{"compound": "Sr4CdO5", "space_group": "I4/mmm", "method": "DFT (r2SCAN)", "cell volume V (20 atoms) [Å³]": 327.3}
{"compound": "Ba2Cu", "space_group": "C2/m", "method": "hybrid DFT (HSE06)", "cell volume V [Å³]": 251.4, "number of formula units Z": 2}